First-principles data

Calculations on In2O3 [R-3] with DFT-HSE06 yield a calculated VBM–CBM gap of 2.7 eV. Measurements on In2O3 (Ia-3) find a band gap of 2.8 eV (indirect). Calculations on TaHfSe [P4/nmm] with DFT-HSE06 yield a calculated VBM–CBM gap of 0.0 eV. With DFT-HSE06, we obtain for CuSr2F8 [C2/m] a calculated VBM–CBM gap of 0.0 eV. Calculations on LiLu2NbO6 [R3] (on the lattice of LiSc2NbO6) with DD-r²SCANH yield a calculated VBM–CBM gap of 6.5 eV.